DFT results

crystal, space group, system, functional, remark, result
In5AsSb4, Imm2, "(010) surface, 11.4 Å film", HSE06, -, surface electron affinity χ 3.87 eV
BiTeSe, No. 12, -, r2SCAN+rVV10, -, elastic tensor component C11 66.9 GPa; elastic tensor component C12 7.3 GPa; elastic tensor component C13 7.5 GPa; elastic tensor component C22 64.1 GPa; elastic tensor component C23 30.0 GPa; elastic tensor component C33 54.8 GPa
Sn4Pt3PdCa2, No. 115, -, r2SCAN, -, calcium 3d density of states at the Fermi energy per eV per calcium atom 0.36; palladium 4d density of states at the Fermi energy per eV per palladium atom 0.25; platinum 5d density of states at the Fermi energy per eV per platinum atom 0.25; tin 5s density of states at the Fermi energy per eV per tin atom 0.043; tin 5p density of states at the Fermi energy per eV per tin atom 0.45
wurtzite gallium nitride, No. 186, phosphorus–beryllium complex (P(N)–Be(Ga)), HSE06, Be_Ga–P_N can rearrange into a lower defect, defect magnetic moment μ in the q = +1 state 0 Bohr magnetons; defect magnetic moment μ in the q = 0 state 1 Bohr magnetons; defect magnetic moment μ in the q = -1 state 0 Bohr magnetons
Sn2H2Cl4, No. 14, at 1.5 GPa, HSE06+BSE, -, binding energy Eb of the lowest-energy direct exciton 0.660 eV; lowest dipole-allowed exciton energy 3.644 eV; real part of the complex refractive index at 589 nm with excitonic effects 2.201
PHSF2, No. 14, -, r2SCAN+rVV10, -, average net Bader charge per P atom 3.18 e; average net Bader charge per H atom -0.51 e; average net Bader charge per S atom -1.02 e; average net Bader charge per F atom -0.82 e
Ca2NiN2, I4/mmm, -, r2SCAN, -, spacing between the uppermost valence band and the next one of like spin 0.16 eV
SrTe3O8, No. 84, "substitutional sulfur impurity at the oxygen site (S(O)), site 8k at 0.19 0.59 0.19, in the growth that favours it most", r2SCAN with HSE06 band edges, further charges may be stable, defect formation energy at the valence band maximum (q = +2) 2.98 eV; defect formation energy at the valence band maximum (q = +1) 3.97 eV; defect formation energy at the valence band maximum (q = 0) 4.94 eV